Calculated properties

Task: estimate the HSE result for Mn<sub>6</sub>N [P-31m].
Answer: cell volume (Z = 1) 66.44 Å³